First-principles data

rutile SnO2 (P42/mnm); GGA-PBEsol; unit-cell volume: 73.14 Å³; number of atoms in the cell: 6
Al1 O3 Sc1 (C2/m); GGA-PBE; unit-cell volume (20 atoms): 229.9 Å³; volume per atom: 11.49 Å³
KC$_2$N$_5$H$_4$O$_6$ (P1); HSE06+D3; unit-cell volume: 209.4 Å³; number of formula units Z: 1
Pd1 Pt3 S4 (Pmmm); r²SCAN; unit-cell volume: 149.8 Å³; number of atoms in the cell: 8
Pb4 S1 Se4 Sr1 (Immm); GGA-PBEsol; unit-cell volume: 562.0 Å³; number of atoms in the cell: 20
LaFBrI (R3m); HSE06+D3; unit-cell volume (hexagonal axes): 357.3 Å³; number of atoms in the cell: 12
NaLaS2 (R3m); r2SCAN+rVV10; unit-cell volume (hexagonal axes, Z = 9): 915.8 Å³
Ag2BeSiS4 (I-4); r²SCAN; unit-cell volume: 305.8 Å³; number of formula units Z: 2
zinc tin antimonide (I$\bar{4}$2d); PET-OMat-S+D3(BJ) (machine-learned potential); unit-cell volume (Z = 4): 501.7 Å³
silicon arsenide (R3m); r2SCAN+D3(BJ)+SOC; unit-cell volume (hexagonal axes, 12 atoms): 271.7 Å³
Be1 Cd2 Te6 Zn3 (P3m1); rVV10; unit-cell volume (12 atoms): 370.4 Å³
Cs3 F7 H4 Sn2 (C2/m); r2SCAN+rVV10; unit-cell volume: 721.6 Å³; number of formula units Z: 2
Li4H16Sb3PC4O12 (P1); rVV10 (remark: doubtful: the cell isn't fully relaxed); unit-cell volume: 450.0 Å³; number of formula units Z: 1
H4 Mg1 Na2 (I4/mmm); PET-OMat-S+D3(BJ) (machine-learned potential); unit-cell volume (14 atoms): 165.8 Å³
C2 Nb1 Zr1 (P4/mmm); PET-MAD-S 1.6 (machine-learned potential); unit-cell volume (4 atoms): 48.31 Å³
rubidium disulfide (P$\bar{6}$2m); r2SCAN+rVV10; unit-cell volume: 406.1 Å³; number of formula units Z: 3
K1 S2 Yb1 (P6$_3$/mmc); MACE-MPA-0 (machine-learned potential) (remark: doubtful: it relaxed to a cell whose proportions differ from the given one's by over 8%); unit-cell volume (Z = 2): 212.7 Å³; volume per atom: 26.59 Å³
La4Se3OAt4 (Cm); r2SCAN+D3(BJ); unit-cell volume (24 atoms): 894.3 Å³
N2 Ta1 Ti1 (R$\bar{3}$m); r²SCAN; unit-cell volume (hexagonal axes, Z = 3): 120.9 Å³
Mn2 O6 Sr1 V1 (C2/m); PBE+U; unit-cell volume: 495.6 Å³; number of formula units Z: 4
Au1 Nb3 (Pm$\bar{3}$n); GGA-PBE; unit-cell volume: 143.5 Å³; number of formula units Z: 2
Cu6 Pd12 Ta1 (R$\bar{3}$); r²SCAN; unit-cell volume (hexagonal axes, Z = 3): 800.3 Å³
Ge1 Si3 (Cm); MACE-MPA-0 (machine-learned potential); unit-cell volume (24 atoms): 539.6 Å³
Au2 Cd1 Y2 (P4/mbm); r²SCAN; unit-cell volume: 233.4 Å³; number of atoms in the cell: 10